nickel (Ni) | r2SCAN | unit cell volume 42.20 Å³ | number of atoms in the cell 4 | volume per atom 10.55 Å³
calcium yttrium copper oxide Ca5Y3Cu8O16 (space group P4/mmm, tetragonal) | r2SCAN | unit cell volume (32 atoms) 375.0 Å³ | volume per atom 11.72 Å³
Ge6O11(TeO3) (space group P21, monoclinic) | r²SCAN+rVV10 | unit cell volume (Z = 2) 427.6 Å³ | volume per atom 10.18 Å³
HfTi3O8 (space group Immm) | MACE-MPA-0 (machine-learned potential) | unit cell volume (24 atoms) 268.4 Å³
K2Hf2Br5Cl (space group Amm2, orthorhombic) | MACE-MPA-0 (machine-learned potential) | unit cell volume (20 atoms) 628.9 Å³ | volume per atom 31.44 Å³
C54 titanium disilicide (space group Fddd, orthorhombic) | MACE-MPA-0 (machine-learned potential) | unit cell volume (24 atoms) 335.9 Å³ | volume per atom 14.00 Å³
H8N2IBr (space group P4mm, tetragonal) | rev-vdW-DF2 | unit cell volume 148.6 Å³ | number of formula units Z 1
intermetallic ScAgCuGa (space group F-43m, cubic) | HSE12 | unit cell volume 261.2 Å³ | number of formula units Z 4
PbSi5C3Ge3 (space group P3m1, trigonal) | PBEsol | unit cell volume 201.4 Å³ | number of atoms in the cell 12
BaVPO6 (space group P312, trigonal) | PBEsol | unit cell volume 114.7 Å³ | number of atoms in the cell 9
W2MoGeSi5 (space group Cm, monoclinic) | PBE | unit cell volume (18 atoms) 251.2 Å³
TaTiNi10 (space group C2/m) | HSE06 | unit cell volume 270.6 Å³ | number of atoms in the cell 24